[r²SCAN+rVV10] SnLa6P4 (Cmcm), (010) surface, terminated by 2 La over LaSn: outer atoms move out from slab middle (La) = -0.17 Å
[r²SCAN+rVV10] CrAg2Te4 (Imma), (101) surface, terminated by half a layer of Cr over Ag: outer atoms move out from slab middle (Cr) = -2.17 Å
[r²SCAN] V2SnO6 (P-31m), (10-11) surface, terminated by O over O and V: outer atoms move out from slab middle (O) = -0.02 Å
[r²SCAN] HgCs (P-1), (010) surface, terminated by Hg over Cs: outer atoms move out from slab middle (Hg) = -0.35 Å
[r²SCAN] Ti6O2N (P-31m), (0001) surface, ending in half a plane of O over 3 Ti: outer atoms move out from slab middle (O) = -0.25 Å
[r²SCAN] AlMn (Pmma), (100) surface, terminated by AlMn over AlMn: outer atoms move out from slab middle (Al) = 0.13 Å, outer atoms move out from slab middle (Mn) = 0.02 Å
[r²SCAN] Ca2NiRuO6 (C2/m), (31-1) surface, ending in half a plane of O over half a plane of O and O: outer atoms move out from slab middle (O) = -0.10 Å
[r²SCAN] In4GeS4 (Pa-3), (100) surface, terminated by In over In and 2 S: outer atoms move out from slab middle (In) = -1.01 Å
[r²SCAN+U] Na2MnS2O8 (C2/c), (111) surface, terminated by Na over O: outer atoms move out from slab middle (Na) = -0.18 Å
[r²SCAN+rVV10] PtTl2Cl6 (Fm-3m), (331) surface, terminated by 2 Cl (out of TlCl3) over TlCl (out of TlCl3) and Pt: outer atoms move out from slab middle (Cl) = -0.05 Å
[r²SCAN] GaAlAsP (R3m), (11-20) surface, ending in GaAlAsP over GaAlAsP: outer atoms move out from slab middle (Ga) = -0.49 Å, outer atoms move out from slab middle (Al) = -0.40 Å, outer atoms move out from slab middle (As) = 0.32 Å, outer atoms move out from slab middle (P) = 0.08 Å
[r²SCAN+U] La2FeAlO6 (R-3), (10-14) surface, ending in 2 O over La2FeAlO2: outer atoms move out from slab middle (O) = -0.24 Å